First-principles data

| Compound | Symmetry | Case | measured | Method | Remark | Result |
|---|---|---|---|---|---|---|
| TiS2 | - | tantalum dopant on a titanium site (Ta_Ti) in a sheet, 6.25% Ta | - | GGA-PBEsol | - | density of states within about 0.4 eV of the Fermi level 0.289 states/eV per atom |
| CuAl2-type Cr2B | - | - | - | HSE | - | density of states within about 0.4 eV of the Fermi level 0.431 states/eV per atom |
| TaAs | Cmcm, #63 | - | - | r²SCAN+SOC | - | density of states within about 0.4 eV of the Fermi level 0.448 states/eV per atom |
| NbMo4 | P-1, #2 | - | - | r²SCAN | - | density of states within about 0.4 eV of the Fermi level 0.495 states/eV per atom; highest zone-centre vibration of the computed cell 269.6 cm⁻¹ |
| 2H-NbS2 | - | - | - | TASK | - | density of states within about 0.4 eV of the Fermi level 0.685 states/eV per atom |
| Hf2ZrTiN2 | Amm2 | - | - | GGA-PBEsol | - | density of states within about 0.4 eV of the Fermi level 0.474 states/eV per atom |
| SnGe5 | P21/m | - | - | GGA-PBEsol | - | density of states within about 0.4 eV of the Fermi level 0.070 states/eV per atom |
| Ce4Rh12Si | Im-3m, #229 | neutral vacancy on the cerium sublattice (V_Ce), 34-atom cell | - | r²SCAN | - | density of states within about 0.4 eV of the Fermi level 0.994 states/eV per atom |
| Cs2PbCrCl6 | I4/m, #87 | silver dopant on a lead site (Ag_Pb), 1 in 4 | - | MS-PBEl | - | density of states within about 0.4 eV of the Fermi level 0.173 states/eV per atom; spin polarisation near the Fermi level 100 %; net spin moment of the cell 15 μB; largest spin moment on one atom 3.530 μB |
| MoTaS4 | Pmmn, #59 | - | - | rVV10 | - | density of states within about 0.4 eV of the Fermi level 0.507 states/eV per atom; shear modulus (Hill average) 30.03 GPa; Young's modulus (Hill average) 76.35 GPa; Poisson's ratio (Hill average) 0.271 |
| Ir2Rh | I4_1/amd, #141 | - | - | GGA-PBEsol | - | density of states within about 0.4 eV of the Fermi level 1.052 states/eV per atom |
| TaNb3W4 | Pmmm | - | - | r²SCAN | - | density of states within about 0.4 eV of the Fermi level 0.721 states/eV per atom |
| YRu2GeP | I4mm, #107 | neutral vacancy on the germanium sublattice (V_Ge), 25-atom cell | - | HSE12 | - | density of states within about 0.4 eV of the Fermi level 0.359 states/eV per atom |
| Y2Pt2Pd4B | I4/mmm, #139 | titanium dopant on an yttrium site (Ti_Y), 12.5% Ti | - | GGA-PBEsol | - | density of states within about 0.4 eV of the Fermi level 0.501 states/eV per atom |
| Ba2ScBiN6 | P4/mmm, #123 | 2 + 2 superlattice | - | GGA-PBEsol | - | density of states within about 0.4 eV of the Fermi level 0.997 states/eV per atom |
| Sc4Ge3 | I-43d | - | - | TM | doubtful: the average over energy may be far from the value at the Fermi level itself, and can even change the other way | density of states within about 0.4 eV of the Fermi level 0.510 states/eV per atom |
| Ge4P5N3 | R3, #146 | - | - | optB88-vdW | - | density of states within about 0.4 eV of the Fermi level 0.328 states/eV per atom |
| Ca2Zn3Ga4Sn | C222 | Ni substituting for Zn (8-fold site), 1 in 9 | - | r²SCAN | - | density of states within about 0.4 eV of the Fermi level 0.264 states/eV per atom |
| Co2RhNi3Sc6 | Immm, #71 | - | - | LDA (VWN) | - | density of states within about 0.4 eV of the Fermi level 0.666 states/eV per atom |
| Fe3Co | Cmmm | neutral Fe vacancy (site 1 of 3), 32-atom cell | - | GGA-PBEsol | - | density of states within about 0.4 eV of the Fermi level 0.823 states/eV per atom; spin polarisation near the Fermi level -1.20 %; net spin moment of the cell 69.68 μB; largest spin moment on one atom 2.586 μB |
| ordered Cu2SnTe2.5S0.5 | P1, #1 | - | - | DFT-LDA | - | density of states within about 0.4 eV of the Fermi level 0.265 states/eV per atom |
| CaIrGa3 | I4mm, #107 | neutral vacancy on the gallium sublattice (V_Ga) (8-fold site), 25-atom cell | - | optB88-vdW | - | density of states within about 0.4 eV of the Fermi level 0.495 states/eV per atom |
| RuO2 | P42/mnm | Re substituting for Ru, 1 in 8 | - | GGA-PBEsol | - | density of states within about 0.4 eV of the Fermi level 0.680 states/eV per atom; spin polarisation near the Fermi level 0.10 %; net spin moment of the cell 0.570 μB; largest spin moment on one atom 0.375 μB |
| Pb | I4/mmm | - | Pb (Fm-3m): Young's modulus 16 GPa (thin rod); Pb (fcc, Fm-3m): shear modulus 5.59 GPa | DFT-LDA | - | density of states within about 0.4 eV of the Fermi level 0.485 states/eV per atom; shear modulus (Hill average) 12.51 GPa; Young's modulus (Hill average) 34.77 GPa; elastic constant C11 72.74 GPa; elastic constant C12 35.88 GPa; elastic constant C13 48.85 GPa |
| MnFe8Co3Pt4 | P4mm, #99 | - | - | HSEsol | - | density of states within about 0.4 eV of the Fermi level 0.338 states/eV per atom; spin polarisation near the Fermi level -43.40 %; largest spin moment on one atom 3.461 μB |
| HfTi2PdNi3P4 | Pm, #6 | at 2 GPa | - | SCAN | - | density of states within about 0.4 eV of the Fermi level 0.330 states/eV per atom |
| Mg2Pt9Ir | P4/mmm, #123 | - | - | TM | - | density of states within about 0.4 eV of the Fermi level 0.951 states/eV per atom |
| ScCuZnAl | F-43m, #216 | neutral scandium on the copper site (Sc_Cu), 32-atom cell | - | r²SCAN | - | density of states within about 0.4 eV of the Fermi level 0.397 states/eV per atom |
| NbS | P3m1, #156 | fluorine dopant on a sulfur site (F_S), 1 in 18 | - | GFN1-xTB (tight binding) | doubtful: it relaxed to a cell whose proportions differ from the given one's by over 8% | density of states within about 0.4 eV of the Fermi level 1.577 states/eV per atom |
| Sr3NbAl2O9 | P-3m1 | neutral Sr vacancy (site 2 of 2), 45-atom cell | - | HSE | - | density of states within about 0.4 eV of the Fermi level 0.343 states/eV per atom |
| NiPdAl | P4/mbm, #127 | 1 + 1 superlattice | - | DFT-LDA | - | density of states within about 0.4 eV of the Fermi level 0.549 states/eV per atom |
| Pt3Cu2 | R-3m, #166 | - | - | rMS-RPBEl | - | density of states within about 0.4 eV of the Fermi level 0.810 states/eV per atom |